DFT results

[r2SCAN] C14 CaAl2 (P63/mmc): unscreened plasma energy of free electrons = 4.84 eV, least unscreened plasma energy over polarisations = 4.45 eV, lowest plasmon = 13.15 eV, plasmonic quality −ε1/ε2 at 633 nm = 0.20, sunlight absorbed by an opaque piece = 32 %, daylight through a 10 nm film = 25 %
[r²SCAN+rVV10] Ta2Ag3K3S8 (No. 15): nearest neighbours (Ta–S) = 2.27 Å, nearest neighbours (Ag–S) = 2.52 Å, nearest neighbours (K–S) = 3.21 Å